Calculated properties

When monoclinic NiSiAsP2 (Cm) is calculated with r2SCAN, the energy above the convex hull is 74 meV per atom, the atomization energy per atom is 4.03 eV per atom, the total density of states (TDOS) at E_F is 0.28 per eV per atom, the unrenormalized Sommerfeld coefficient γ_0 is 3.35 mJ/(mol K²) and the theoretical density is 4.55 g/cc.
We ran r²SCAN+rVV10 on rhombohedral FeLa (R-3m) and found that its energy above the convex hull is 224 meV per atom, its atomization energy per atom is 4.35 eV per atom, its total density of states (TDOS) at E_F is 0.89 per eV per atom, its unrenormalized Sommerfeld coefficient γ_0 is 4.18 mJ/(mol K²) and its theoretical density is 6.64 g/cc.
When tetragonal AuMgSrSi2 (I-4m2) is calculated with r2SCAN, the energy above the convex hull is 47 meV per atom, the atomization energy per atom is 3.78 eV per atom, the total density of states (TDOS) at E_F is 0.22 per eV per atom, the unrenormalized Sommerfeld coefficient γ_0 is 2.60 mJ/(mol K²), the theoretical density is 5.92 g/cc and the spin-orbit-corrected formation energy per atom is -0.535 eV per atom.
When Sc4Mg3Ru (P4/mmm) is calculated with r2SCAN, the energy above the convex hull is 8 meV per atom, the atomization energy per atom is 3.67 eV per atom, the total density of states (TDOS) at E_F is 0.54 per eV per atom, the unrenormalized Sommerfeld coefficient γ_0 is 10.24 mJ/(mol K²) and the theoretical density is 3.37 g/cc.